* Na6MgBr8 (Fm-3m), temperature: 300: Boltzmann equation in the hybrid HSE06 mean relative phonon linewidth at room temperature (BTE, HSE06) 9.81 %
* CdRuO4 (P2/c), temperature: 300: Boltzmann equation in the hybrid HSE06 mean relative phonon linewidth at room temperature (BTE, HSE06) 2.68 %, relative coherence contribution to the lattice thermal conductivity at room temperature (BTE, HSE06) 10.24 %